{"formula": "TiZn2/AlGaN2 (0001)", "xc": "r2SCAN with HSE06 band edges", "remark": "this method failed its lab check", "ΦBn [eV]": 1.01, "ΦBp [eV]": 3.17}
{"formula": "IrSn/6H-SiC (000-1)", "xc": "r2SCAN with HSE06 band edges", "remark": "this method failed its lab check", "ΦBn [eV]": 1.60, "ΦBp [eV]": 1.31}
{"formula": "Pm-3m ScAl3(100) on F-43m ZnS(110)", "xc": "r2SCAN+rVV10 with HSE06 band edges", "remark": "this method failed a lab check: a barrier's change between two metals on one substrate", "ΦBn [eV]": 1.03, "ΦBp [eV]": 2.37}
{"formula": "amorphous Hf0.9Dy0.1O1.95 on an indium phosphide substrate", "xc": "r2SCAN with hybrid band edges", "remark": "a learned potential made the glass; this method failed its lab check; 4f levels left out", "conduction band offset (Hf0.9Dy0.1O1.95 relative to InP) [eV]": 2.571, "valence band offset (hole barrier) [eV]": 2.119}